First-principles data

compound, symmetry, case, theory, remark, result, measured
Mg4B2S6O25, P-3, -, r2SCAN, without LO-TO splitting, top optical phonon 1437 cm⁻¹, -
Al7Sb5As2, R3m, -, MACE-MPA-0 (machine-learned potential), -, lowest optical phonon at the zone centre (negative if imaginary) 29.54 cm⁻¹, -
monoclinic TaInTe4, P2/c, -, r2SCAN, -, energy of formation -0.2 eV per atom, -
hexagonal CaSHI, P63mc, -, r2SCAN shifted to the HSE06 gap with spin–orbit coupling, -, refractive index at 589 nm (across c) 1.95; refractive index at 589 nm (along c) 1.94, -
monoclinic In2Au8Y, C2/m, -, r2SCAN, -, states at the Fermi level 0.30 per eV per atom, -
monoclinic Ga4SrO7, C2/c, -, HSE06, -, theoretical band gap 4.3 eV, -
orthorhombic LiKCsI3, Cmcm, -, r2SCAN+rVV10, -, mean Bader charge (Cs) 0.83 e; mean Bader charge (K) 0.81 e; mean Bader charge (Li) 0.89 e; mean Bader charge (I) -0.84 e, -
hexagonal ReY3C6, P63/m, -, r2SCAN, -, net moment 0.0 μB per atom, -
cubic Os6Yb4O19, I23, -, r2SCAN, -, "sizes of spin moments (with spin-orbit coupling, Yb) 0.57 μB; sizes of spin moments (with spin-orbit coupling, Os) 0.51 μB", -
orthorhombic CrMnCdS4, Imma, -, r2SCAN, -, energy of formation -0.9 eV per atom, -
monoclinic ThNa4Se4, C2/m, -, r2SCAN+rVV10, -, "electrons per atom (filled shells, Th 6d) 2.3; electrons per atom (filled shells, Th 5f) 0.6; band centre from the valence band top (filled shells, Th 5f) -0.81 eV; electrons per atom (filled shells, Se 4p) 5.0; band centre from the valence band top (filled shells, Se 4p) -1.19 eV", -
tetragonal Ga3Co2Mn, P4/mmm, -, AM05, -, net moment 0.4 μB per atom, -
"non-crystalline Ga–Sb–Se (7 at.% Ga, 17 at.% Sb and 76 at.% Se)", -, -, r2SCAN+rVV10, a learned potential made the glass; this method failed its lab check; its conductivities tend to be low, Allen-Feldman thermal conductivity at 300 K 0.147 W/(m K); thermal diffusivity at 300 K 0.110 mm²/s, -
triclinic FeCuF5, P-1, -, r2SCAN+U shifted to the HSE06 gap, -, onset of direct absorption at 1 per μm 5.40 eV; theoretical onset above band gap 0.37 eV; onset of direct absorption at 10 per μm 5.73 eV; direct absorption at 589 nm 0.00 per μm; efficiency of an ideal solar cell 0.5 μm thick by direct absorption 0.0 %, -
triclinic YNa2KBr3Cl3, P1, -, PBEsol, -, theoretical band gap 4.6 eV, -
inverse spinel SnMg2O4, Imma, H_i, HSE06, further charges may be stable, transition level above valence band (+1/0) 4.41 eV; transition level below conduction band (+1/0) 0.07 eV, -
hexagonal Ga4YLi, P-6m2, "(10-10) face, top layer 2 Ga, then 2 Ga and, on the other side, top layer LiY, then 2 Ga", r2SCAN, -, mean surface energy 1.23 J/m²; mean tensile surface stress averaged over directions 0.2 N/m, -
trigonal MnBi2Ba3O9, P-3m1, -, r2SCAN+U, -, mean Bader basin volume (Ba) 22.6 Å³; mean Bader basin volume (Bi) 13.2 Å³; mean Bader basin volume (Mn) 7.5 Å³; mean Bader basin volume (O) 13.5 Å³, -
B1 erbium arsenide (100)/defect chalcopyrite zinc indium telluride (100), -, -, r2SCAN+rVV10, this method failed a lab check: work of separation, work of separation 0.34 J/m², -
HP3-SiS2, -, Si_i, HSE06, further charges may be stable, transition level above valence band (-1/-2) 3.35 eV; transition level below conduction band (-1/-2) 0.85 eV, -
NdCrOSeS, C2/m, (001) surface, r2SCAN, 4f levels left out, surface ionization energy 5.8 eV, -
triclinic Zr3HfO8, P-1, "neutral Vac_Zr, Wyckoff position 2i (0.22, 0.71, 0.52), Zr-rich limit", r2SCAN, -, defect formation energy 15.1 eV, -
trigonal Pt2SrO6, P-31m, -, r2SCAN, -, volume 14 Å³ per atom, -
trigonal ZrHf4S6Se4, P3m1, 1 GPa, TPSSh, -, theoretical band gap 1.1 eV, -
orthorhombic MoW2Ta3, Cmmm, "neutral Ta_W (site 2 of 3), 36-atom host supercell, chemical potentials taken from the elemental phases", N12, doubtful: it includes the strain energy of another functional's geometry, defect formation energy 0.2 eV, -
wurtzite GaP, P63mc, -, SCAN+rVV10, -, hole mass (harmonic mean over directions) 0.274 m_e, GaP (phase not stated): hole mass = 0.6 m_e (4 K)
orthorhombic FeNiMg14O16, Pmmm, -, r2SCAN+U, -, mean Bader charge (Mg) 1.74 e; mean Bader charge (Ni) 1.24 e; mean Bader charge (Fe) 1.39 e; mean Bader charge (O) -1.69 e, -
monoclinic C10H22Cl2CuN2, C2, -, r2SCAN+rVV10, -, quadrupole coupling size (Cu) 16.2 MHz; highest NQR line (Cu) 8.17 MHz; field gradient Vzz (Cl) 13.3 ×10²¹ V/m²; field gradient's asymmetry (Cl) 0.34; quadrupole coupling size (Cl) 26.3 MHz; highest NQR line (Cl) 13.4 MHz, -
trigonal CdCuCsCl6, P312, -, r2SCAN+rVV10 shifted to the HSE06 gap, -, refractive index at 589 nm (across c) 2.42; refractive index at 589 nm (along c) 2.35, -
monoclinic NaKRbBP2, C2/m, -, r2SCAN+rVV10, -, mean Bader basin volume (Rb) 29.8 Å³; mean Bader basin volume (K) 23.5 Å³; mean Bader basin volume (Na) 10.6 Å³; mean Bader basin volume (B) 19.6 Å³; mean Bader basin volume (P) 40.4 Å³, -
hexagonal InNi2, P63/mmc, -, WC, -, energy of formation 0.0 eV per atom, -
Be2Ge2As3P, C2, -, "full matrix elements in PBEsol, on HSE06's bands", -, electron mobility from full matrix elements 470 cm²/(V s); hole mobility from full matrix elements 850 cm²/(V s), -